Calculated properties

[r²SCAN, for one domain at 0 K] ScAlN2 (Pna21): absolute value of the piezoelectric charge constant d33 along the c axis = 47.5 pC/N